Computed values

Calculations on BiSb₃Te₆ (space group P2₁/m, no. 11) with PBEsol yield a cell volume per atom of 33.2 Å3/atom.
With r²SCAN, we obtain for Cd4SeTeS2 (space group Amm2) (-1.6% biaxial strain in the (100) plane) a calculated bandgap of 0.91 eV.
Calculations on Ca2Cu3 (space group Immm) with r²SCAN yield an ε″ (interband, 0.5 eV) of 77, an ε″ (interband, 0.75 eV) of 46, an ε″ (interband, 1 eV) of 23, an ε″ (interband, 1.25 eV) of 17, an ε″ (interband, 1.5 eV) of 14 and an ε″ (interband, 2 eV) of 8.3.
With r2SCAN+rVV10, we obtain for Pb₂Rb₂SeTe₂ (space group C2/m, no. 12) a dNN(Pb–Se) of 2.88 angstrom, a dNN(Pb–Te) of 3.05 angstrom and a dNN(Rb–Se) of 3.41 angstrom.
Calculations on Au2GaBi2 (space group C2/m) with r²SCAN yield a real part of the relative permittivity at 633 nm of -18 and an imaginary part of the dielectric constant at a wavelength of 633 nm of 28.
With r²SCAN, we obtain for CeCuMgS₃ (space group P2₁/m, no. 11) a Ce local moment of 0.99 Bohr magnetons.
With r²SCAN, we obtain for interstitial Ru diffusion in zincblende indium monophosphide (charge state 0, unpaired electrons: 2) a migration barrier for 3D diffusion of 0.50 eV.
Calculations on F₆LiMgY (space group P312, no. 149) (temperature: 300) with HSE06 yield a κph at 300 K along the most thermally conductive direction, from the BTE at the HSE06 level of 4.97 W/(m·K), an isotropic average of κl at 300 K in the absence of isotopic disorder (HSE06 Boltzmann transport calculation) of 4.11 W/(m·K), a relative contribution of four-phonon processes to the scattering of heat-carrying modes at 300 K, from the Boltzmann transport equation with HSE06 of 9.0 %, a MFP below which phonons contribute 50% of κ_lat at 300 K (HSE06, BTE) of 15.3 nm, an aa component of the lattice thermal conductivity tensor at 300 K (phonon Boltzmann equation, DFT-HSE06) of 3.66 W/(m·K) and a κ_lat along the b axis at 300 K from the phonon Boltzmann equation in HSE06 of 3.66 W/(m·K).
Calculations on a Si dopant on a Pb site in α-plumbic oxide (1 in 8) with PET-OMat-S (machine-learned potential) yield a substitution energy of -3.85 eV.
With r²SCAN, we obtain for LaMnN₂ (space group Pmmn, no. 59) a mean La on-site force constant of 171 N/m, a mean Mn on-site force constant of 212 N/m and a mean N on-site force constant of 156 N/m.
With HSE06 + SOC, we obtain for valence-band holes in BaCuFTe (space group P4/nmm, no. 129) a largest ratio of power factor to scattering time at 300 K of 5.5 ×10¹⁰ W/(m K² s), a largest ratio of power factor to scattering time at 600 K of 13 ×10¹⁰ W/(m K² s) and a largest ratio of power factor to scattering time at 900 K of 23 ×10¹⁰ W/(m K² s).
Calculations on O₅Pb₃Ti (space group P2₁, no. 4) with r2SCAN + SOC yield an energy separation of the spin-split valence bands of 10 meV, a spin-splitting coefficient αVB of 0.16 eV Å and a spin splitting ΔCB of 24 meV.
Calculations on As₅Ba₂Pd₃ (space group Ibam, no. 72) with r²SCAN yield a 4p-projected electron count per As site in the occupied bands of 3.7 and an occupied As 4p band centre relative to EF of -3.47 eV.
With r2SCAN+rVV10, we obtain for ordered Na₀.₇₅Li₀.₂₅TlBr₂ (space group R-3m, no. 166) a dNN(Li–Br) of 2.87 angstrom, a dNN(Na–Br) of 2.94 angstrom and a dNN(Tl–Br) of 3.27 angstrom.
With r²SCAN, we obtain for Co₄GaMn₄Ti₇ (space group P-43m, no. 215) a bulk modulus B of 199 GPa.
Calculations on Fe5Co (space group P-1) with HISS yield a total magnetic moment per atom of 2.67 μB per atom.
With r²SCAN, we obtain for IrNb₂Ni₂ (space group P4/mbm, no. 127) a color coordinate L* of 79, an a* of 1, a CIE 1976 b* coordinate of -3 and a colour coordinate C* (CIELAB) of 3.
Calculations on ordered Sr₀.₅Ca₀.₅Mg (space group P4/mmm, no. 123) with r²SCAN yield a stiffness coefficient c11 of 31.3 GPa, a stiffness coefficient c12 of 20.1 GPa, a stiffness coefficient c13 of 18.3 GPa, a stiffness coefficient c33 of 34.0 GPa, a stiffness coefficient c44 of 23.0 GPa and a stiffness coefficient c66 of 25.2 GPa.
With r2SCAN+rVV10, we obtain for ClI₇Nb₃ (space group P3m1, no. 156) a 4d-projected electron count per Nb site in the occupied bands of 4.1, an occupied Nb 4d band centre relative to the VBM of -2.63 eV, a 5p-projected electron count per I site in the occupied bands of 5.2, an occupied I 5p band centre relative to the VBM of -3.37 eV, a 3p-projected electron count per Cl site in the occupied bands of 5.1 and an occupied Cl 3p band centre relative to the VBM of -6.30 eV.
Calculations on electron carriers in CuS₇SiY₃ (space group P6₃, no. 173) with r2SCAN + SOC yield a largest ratio of power factor to scattering time at 300 K of 6.5 ×10¹⁰ W/(m K² s), a largest ratio of power factor to scattering time at 600 K of 13 ×10¹⁰ W/(m K² s) and a largest ratio of power factor to scattering time at 900 K of 17 ×10¹⁰ W/(m K² s).
Calculations on KEuPdO3 (space group C2/m) with PBEsol+U yield a clamped-ion dielectric permittivity ε(∞) of 5.79, a phonon contribution to the static permittivity of 8.35, a refr. index of 2.41, a double refraction of 0.629, a sub-bandgap reflectance of 0.170 and an electronic contribution to the polarizability of 13.2 Å³ per formula unit.
With r²SCAN, we obtain for Au₂Ca₂La (space group P4/mbm, no. 127) a La quadrupolar coupling constant CQ (absolute value) of 26.5 MHz and a highest-frequency La NQR line of 5.67 MHz.
Calculations on O₁₂V₂Y₅ (space group C2/m, no. 12) with r2SCAN+U yield a largest sphere-integrated spin magnetic moment of 0.42 Bohr magnetons.
With r2SCAN + SOC, we obtain for electron carriers in BaN₂Si (space group Cmce, no. 64) a largest ratio of power factor to scattering time at 300 K of 21 ×10¹⁰ W/(m K² s), a largest ratio of power factor to scattering time at 600 K of 46 ×10¹⁰ W/(m K² s) and a largest ratio of power factor to scattering time at 900 K of 61 ×10¹⁰ W/(m K² s).
Calculations on RuZr₄ (space group I4/m, no. 87) with r²SCAN yield a cell volume per atom of 20.7 Å3/atom.
With r²SCAN, we obtain for ErNi₄P₂ (space group P4₂/mnm, no. 136) a shear modulus G of 85 GPa and a Young's modulus (Y) of 222 GPa.
Calculations on Mo₇Nb (space group P4/mmm, no. 123) with r²SCAN yield a Vzz(Nb) of 0.37 ×10²¹ V/m², an EFG asymmetry (Nb) of 0.00, a Nb quadrupolar coupling constant CQ (absolute value) of 2.89 MHz and a highest-frequency Nb NQR line of 0.482 MHz.
Calculations on a TiNBr/SnS van der Waals heterostructure with r2SCAN+rVV10 (remark: unreliable, as it has next to no gap) yield an interface binding energy of 14.54 meV Å⁻², an interlayer distance of 3.395 angstrom and an interface dipole potential step of 0.722 eV.
Calculations on CuSiTa₄ (space group I422, no. 97) with r²SCAN yield a bare intraband plasma frequency ħω_p of 3.45 eV, a minimum unscreened plasma energy over polarizations of 2.78 eV, a lowest plasmon energy ħω_pl of 20.62 eV, a solar absorptance of an opaque sample of 44 %, a visible light transmittance of a 10 nm film of 22 % and a width of the photon-energy range with hyperbolic dispersion of 0.00 eV.
With r2SCAN+rVV10, we obtain for (HfO₂)₀.₆₉₉(MgO)₀.₂₀₈(Nb₂O₅)₀.₀₅₅(Al₂O₃)₀.₀₃₈ glass (remark: a learned potential made the glass; this method failed its lab check; its conductivities tend to be low) a thermal conductivity at 100 K from Allen-Feldman theory of 0.404 W/(m·K), a thermal conductivity at 150 K from Allen-Feldman theory of 0.574 W/(m·K), a thermal conductivity at 200 K from Allen-Feldman theory of 0.705 W/(m·K), a thermal conductivity at 250 K from Allen-Feldman theory of 0.801 W/(m·K), a thermal conductivity at 400 K from Allen-Feldman theory of 0.956 W/(m·K) and a thermal conductivity at 500 K from Allen-Feldman theory of 1.00 W/(m·K).
Calculations on YSc3 (space group P-6m2) with r²SCAN yield a bare intraband plasma frequency ħω_p of 2.72 eV, a minimum unscreened plasma energy over polarizations of 2.67 eV, a solar absorptance of an opaque sample of 45 %, a visible light transmittance of a 10 nm film of 24 % and a width of the photon-energy range with hyperbolic dispersion of 0.00 eV.
With r2SCAN + SOC, we obtain for valence-band holes in BiLaO₃ (space group Pnma, no. 62) a S at carrier concentration 1e+18 cm⁻³ and T = 600 K of 622 μV/K, a S at carrier concentration 1e+19 cm⁻³ and T = 600 K of 424 μV/K, a S at carrier concentration 1e+20 cm⁻³ and T = 600 K of 232 μV/K and a S at carrier concentration 1e+21 cm⁻³ and T = 600 K of 81 μV/K.